DFT results

According to PET-MAD-S 1.6 (machine-learned potential), SrSnSSe (Pmm2) has a unit cell volume of 114.0 Å³ and a number of formula units Z of 1.